DFT results

Calculations on Cu1 Pt3 Zn2 (No. 123) with DFT (r2SCAN) yield a field gradient Vzz (Cu) of -0.46 ×10²¹ V/m², a field gradient's asymmetry (Cu) of 0.00, a quadrupole coupling size (Cu) of 2.43 MHz, a highest NQR line (Cu) of 1.22 MHz, a field gradient Vzz (Zn) of -2.41 ×10²¹ V/m² and a field gradient's asymmetry (Zn) of 0.00.
With DFT (r2SCAN), we obtain for Na2Ba2B10O17(OH)2 (C2) a mean Bader charge (Na) of 0.90 e, a mean Bader charge (Ba) of 1.67 e, a mean Bader charge (H) of 0.63 e, a mean Bader charge (B) of 2.43 e and a mean Bader charge (O) of -1.62 e.
With r2SCAN+rVV10, we obtain for SnGe2S3 (Pnma) a magnetic moment of 0.00 μB/atom.
Calculations on C38H34N6 (P-1) with hybrid DFT (HSE06) yield a theoretical least direct gap of 2.02 eV and a theoretical band gap with spin-orbit coupling of 2.00 eV.
When CuInTe2 (I-42d) is measured, the band gap is 0.95 eV (chalcopyrite, 298 K). Calculations on chalcopyrite copper indium ditelluride (r2SCAN+rVV10 optimized structure) with PBE0 yield a theoretical band gap of 1.60 eV.
Calculations on Ga4 O7 Sr1 (No. 15) (600 K) with DFT (r2SCAN) yield a lattice thermal conductivity of 2.6 W/(m K), an isotopically pure lattice thermal conductivity of 2.6 W/(m K), a lattice thermal conductivity in 100 nm grains of 2.2 W/(m K), a lattice thermal diffusivity of 0.96 mm²/s, an isochoric heat capacity of 2.67 MJ/(m³ K) and a heat capacity weighted anharmonic linewidth percent of frequency of 3.9.
Calculations on H1 I1 Mg1 S1 (No. 186) with r2SCAN+rVV10 yield a volume of 22.7 Å³/atom.
Calculations on Ba3 P6 Si4 (No. 11) with r2SCAN + spin-orbit coupling (remark: The undoped crystal's own electrons and holes change the coefficient by 10 μV/K or more up to 10¹⁹ per cm³ at 900 K, and the second set's often at heavier doping and lower temperature too. Those values hang on the gap, and on giving electrons and holes the same relaxation time. r2SCAN usually makes a gap too narrow. HSE06 gives these bands a gap of 1.08 eV) yield a undoped conductivity over relaxation time (600 K) of 0.0053 ×10¹⁸ per Ω m s and a undoped conductivity over relaxation time (900 K) of 0.095 ×10¹⁸ per Ω m s.
With HSE06+D3, we obtain for Ge2 Na2 Se6 Zn1 (No. 140) a formation energy of -0.72 eV/atom.
Calculations on B1 Bi1 S4 Sn1 (No. 4) with HSE06 + spin-orbit coupling yield a undoped conductivity over relaxation time (best conducting, 900 K) of 0.00017 ×10¹⁸ per Ω m s, a undoped conductivity over relaxation time (second, 900 K) of 0.00014 ×10¹⁸ per Ω m s and a undoped conductivity over relaxation time (third, 900 K) of 4.4e-05 ×10¹⁸ per Ω m s.
Calculations on the (010) surface of Ca2Ir2InSn3 (Cm) (ending in Ca2Ir2InSn3 over Ca2Ir2InSn3) with DFT (r2SCAN) yield a tensile surface stress averaged over directions of 1.5 N/m.
Calculations on Cl6 K2 La1 Tl1 (No. 14) with r2SCAN+rVV10 yield an energy above hull of 68 meV/atom, a cohesive energy of 3.90 eV/atom, a density of 3.29 g/cm³ and a formation energy with spin-orbit coupling of -2.252 eV/atom.